Simulation summary

potassium manganese trichloride in P4/mbm by r²SCAN+U => ΔE_hull 10 meV per atom, density 2.66 g/cc; vs measured: KMnCl3 (tetragonal perovskite): density 2.67 g/cm³ (flotation in toluene)
CaNi₂Zn₁₀ in Fmmm by r2SCAN => unscreened Drude plasma frequency ħω_p 5.08 eV, smallest eigenvalue of the unscreened plasma frequency tensor 4.94 eV, position of the lowest plasmon resonance 12.46 eV, −ε′/ε″ (633 nm) 0.49, total solar absorptance of an opaque surface 27 %, luminous transmittance of a 10 nm thick film 20 %
NaMnSb in P4/nmm, at 300 K by r2SCAN => κ-weighted median phonon group velocity for transport along the most conductive direction 1.5 km s⁻¹, median lifetime of heat-carrying phonons along the direction of highest thermal conductivity 13 ps
Sr₂Ni in Pnma, wavelength: 633, thickness: 10 by r²SCAN+rVV10 => lowest plasma energy E_p over electric-field directions 1.27 eV, ω_p,mid/ω_p,max (principal values) 0.98, power reflection coefficient at 633 nm 50 %, −ε′/ε″ (633 nm) 0.34, lightness L* 75, CIELAB a* 1